Computed values

When a (10-10)-oriented PdNiSi surface (P-62m, no. 189) (10.6 Å thick film) is calculated with PBEsol, the density of states N(E) averaged over approximately EF ± 0.2 eV is 0.331 states/eV per atom. We ran LDA on CaZn5 (P6/mmm, no. 191) and found that its density of states N(E) averaged over approximately EF ± 0.2 eV is 0.332 states/eV per atom. When α-Ta2C (P-3m1, no. 164) (P = 9 GPa) is calculated with LDA, the density of states N(E) averaged over approximately EF ± 0.2 eV is 0.241 states/eV per atom. When TiMoCu2 (Pmmm, no. 47) is calculated with revPBE, the density of states N(E) averaged over approximately EF ± 0.2 eV is 1.074 states/eV per atom and the mean Fermi speed is 3.355 10⁵ m/s.